DFT-r2SCAN run on tetragonal WPt9Ga2 in P4/mmm, no. 123 finished: energy above the ground-state hull = 22 meV per atom, cohesive energy = 5.80 eV per atom, DOS at EF = 0.48 per eV per atom, band-structure Sommerfeld coefficient γ_band = 13.6 mJ/(mol K²), ρ = 19.04 g cm⁻³, formation energy per atom including spin-orbit coupling = -0.372 eV per atom
DFT-r2SCAN run on monoclinic La6Cu6O17 in C2/m, no. 12 finished: energy above the ground-state hull = 69 meV per atom, cohesive energy = 5.53 eV per atom, DOS at EF = 0.14 per eV per atom, band-structure Sommerfeld coefficient γ_band = 9.9 mJ/(mol K²), ρ = 6.03 g cm⁻³
DFT-r2SCAN run on Co5NiPt2 in Pbam finished: energy above the ground-state hull = 36 meV per atom, cohesive energy = 5.04 eV per atom, DOS at EF = 0.86 per eV per atom, band-structure Sommerfeld coefficient γ_band = 16.24 mJ/(mol K²), ρ = 12.77 g cm⁻³, formation energy per atom including spin-orbit coupling = -0.077 eV per atom
DFT-r2SCAN run on cubic Np2N3 in Ia-3, no. 206 finished: energy above the ground-state hull = 0.0 meV per atom, cohesive energy = 6.17 eV per atom, DOS at EF = 0.31 per eV per atom, band-structure Sommerfeld coefficient γ_band = 3.60 mJ/(mol K²), ρ = 11.2 g cm⁻³, formation energy per atom including spin-orbit coupling = -1.590 eV per atom
DFT-r2SCAN run on orthorhombic V3Cu in Cmmm, no. 65 finished: energy above the ground-state hull = 8 meV per atom, cohesive energy = 4.47 eV per atom, DOS at EF = 0.86 per eV per atom, band-structure Sommerfeld coefficient γ_band = 8.08 mJ/(mol K²), ρ = 7.04 g cm⁻³
r2SCAN, harmonic, at constant volume run on sinoite (Si2ON2) finished: harmonic phonon specific heat Cph at 298 K using the r2SCAN functional = 67.5 J/(mol K)
DFT-r2SCAN run on tetragonal PrGa2Al2 in I4/mmm, no. 139 finished: energy above the ground-state hull = 1 meV per atom, DOS at EF = 0.41 per eV per atom, band-structure Sommerfeld coefficient γ_band = 4.80 mJ/(mol K²), ρ = 5.60 g cm⁻³
DFT-r2SCAN run on tetragonal MgAg2In in P4/mmm, no. 123 finished: energy above the ground-state hull = 30 meV per atom, cohesive energy = 2.59 eV per atom, DOS at EF = 0.26 per eV per atom, band-structure Sommerfeld coefficient γ_band = 2.48 mJ/(mol K²), ρ = 7.75 g cm⁻³
DFT-r2SCAN run on HfPdPtZn in I-4m2 finished: energy above the ground-state hull = 56 meV per atom, cohesive energy = 5.26 eV per atom, DOS at EF = 0.23 per eV per atom, band-structure Sommerfeld coefficient γ_band = 2.16 mJ/(mol K²), ρ = 14.28 g cm⁻³, formation energy per atom including spin-orbit coupling = -0.847 eV per atom
r2SCAN+rVV10 run on rhombohedral SbAs3 in R3m, no. 160 finished: energy above the ground-state hull = 24 meV per atom, cohesive energy = 2.98 eV per atom, DOS at EF = 0.09 per eV per atom, band-structure Sommerfeld coefficient γ_band = 0.84 mJ/(mol K²), ρ = 6.03 g cm⁻³, formation energy per atom including spin-orbit coupling = 0.019 eV per atom
r2SCAN, harmonic, at constant volume run on trigonal MoGaGe in P3212, no. 153, at: A finished: harmonic phonon specific heat Cph at 298 K using the r2SCAN functional = 69.9 J/(mol K)
DFT-r2SCAN run on rhombohedral ScTiNi2Sn2 in R3m, no. 160 finished: energy above the ground-state hull = 6 meV per atom, cohesive energy = 4.70 eV per atom, DOS at EF = 0.55 per eV per atom, band-structure Sommerfeld coefficient γ_band = 7.80 mJ/(mol K²), ρ = 6.82 g cm⁻³, formation energy per atom including spin-orbit coupling = -0.608 eV per atom
DFT-r2SCAN run on rhombohedral La3Pd2Al7 in R-3m, no. 166 finished: energy above the ground-state hull = 0.0 meV per atom, cohesive energy = 4.48 eV per atom, DOS at EF = 0.44 per eV per atom, band-structure Sommerfeld coefficient γ_band = 12.4 mJ/(mol K²), ρ = 5.53 g cm⁻³
DFT-r2SCAN run on rhombohedral Ca3Pd7Ag2 in R-3m, no. 166 finished: energy above the ground-state hull = 9 meV per atom, cohesive energy = 3.94 eV per atom, DOS at EF = 0.36 per eV per atom, band-structure Sommerfeld coefficient γ_band = 10.2 mJ/(mol K²), ρ = 7.95 g cm⁻³
DFT-r2SCAN run on trigonal Sc9Mg3O2 in P-3m1, no. 164 finished: energy above the ground-state hull = 36 meV per atom, cohesive energy = 4.28 eV per atom, DOS at EF = 0.83 per eV per atom, band-structure Sommerfeld coefficient γ_band = 27.3 mJ/(mol K²), ρ = 3.04 g cm⁻³
DFT-r2SCAN run on cubic RaNbO3 in Pm-3m, no. 221 finished: energy above the ground-state hull = 0.0 meV per atom, cohesive energy = 6.30 eV per atom, DOS at EF = 0.26 per eV per atom, band-structure Sommerfeld coefficient γ_band = 3.05 mJ/(mol K²), ρ = 8.56 g cm⁻³, formation energy per atom including spin-orbit coupling = -3.012 eV per atom
PBEsol+DMFT run on tetragonal Cu2SiSe4 in I-42m, no. 121 finished: electronic specific heat coefficient Cel/T = 13.104 mJ/(mol K²)
DFT-r2SCAN run on cubic MgNbNi2 in Fm-3m, no. 225 finished: energy above the ground-state hull = 84 meV per atom, cohesive energy = 4.48 eV per atom, DOS at EF = 0.94 per eV per atom, band-structure Sommerfeld coefficient γ_band = 8.84 mJ/(mol K²), ρ = 7.02 g cm⁻³
DFT-r2SCAN run on orthorhombic Ni2SnAs in Pmmn, no. 59 finished: energy above the ground-state hull = 0.0 meV per atom, cohesive energy = 4.14 eV per atom, DOS at EF = 0.62 per eV per atom, band-structure Sommerfeld coefficient γ_band = 5.84 mJ/(mol K²), ρ = 8.38 g cm⁻³, formation energy per atom including spin-orbit coupling = -0.283 eV per atom
DFT-r2SCAN run on rhombohedral Sc2HfFe9 in R-3m, no. 166 finished: energy above the ground-state hull = 57 meV per atom, cohesive energy = 4.80 eV per atom, DOS at EF = 0.54 per eV per atom, band-structure Sommerfeld coefficient γ_band = 15.1 mJ/(mol K²), ρ = 7.57 g cm⁻³, formation energy per atom including spin-orbit coupling = -0.098 eV per atom
r2SCAN, harmonic, at constant volume run on tetragonal Ca2Pd4As3 in I-4m2, no. 119 finished: harmonic phonon specific heat Cph at 298 K using the r2SCAN functional = 214.2 J/(mol K)
DFT-r2SCAN run on cubic Ti2VCo in Fm-3m, no. 225 finished: energy above the ground-state hull = 54 meV per atom, cohesive energy = 4.85 eV per atom, DOS at EF = 0.79 per eV per atom, band-structure Sommerfeld coefficient γ_band = 7.48 mJ/(mol K²), ρ = 5.95 g cm⁻³
r2SCAN+rVV10 run on orthorhombic Sr2CdAs2 in Cmc21, no. 36 finished: Cv(50 K) = 54.0 J/(mol K), Cv(100 K) = 96.0 J/(mol K), Cv(200 K) = 116.5 J/(mol K), Cv(298 K) = 121.0 J/(mol K), Cv(600 K) = 123.5 J/(mol K), Cv(1000 K) = 124.5 J/(mol K)
DFT-r2SCAN run on monoclinic Pr3Si2O8Cl in C2/c, no. 15 finished: vibrational entropy S_vib at T = 50 K = 24 J/(mol K), vibrational entropy S_vib at T = 100 K = 81 J/(mol K), vibrational entropy S_vib at T = 200 K = 195 J/(mol K), vibrational entropy S_vib at T = 298 K = 287 J/(mol K), vibrational entropy S_vib at T = 600 K = 489 J/(mol K), vibrational entropy S_vib at T = 1000 K = 655 J/(mol K)